First-principles data

Q: What does DD-RSH-CAM give for Li on Sr's site in Sr2YAlTe5 in Cmc21 (site 4a at 0 0.12 0.36) (remark: further charges may be stable)?
A: The transition level ε(1+/1−) measured from the VBM is 0.35 eV and the transition level ε(1+/1−) measured down from the CBM is 1.66 eV.